Compound & Symmetry & Theory & Total magnetization [μB per formula unit] \\
\hline
Br6 Ca1 Cr1 K1 & P3̄1c & r²SCAN+U+rVV10 & 3.00 \\
Ni1 Si3 Th2 & P6̄m2 & r2SCAN & 0.00 \\
As1 Rh1 V1 & P6̄2m & r2SCAN & 0.00 \\
Pt1 Si1 Sr1 & P6₃/mmc & PBE & 0.00 \\